Simulation summary

At the HSE06 hybrid DFT level, Fe on Ga's site next to Hf on Ga's site in β-Ga2O3 (C2/m) shows a (+1/0) charge transition level above the VBM of 3.23 eV and a donor ionization energy (+1/0) of 0.96 eV.